BaCu2Zn (space group R-3m), wavelength: 555, thickness: 10
functional: PBEsol
smallest principal plasma frequency ħω_p: 3.41 eV
intermediate principal plasma energy normalized to the largest: 1
reflectance R at λ = 555 nm: 59 %
plasmonic FOM (−Re ε/Im ε) at 555 nm: 0.67
perceptual lightness L*: 82
a* (redness/greenness): 3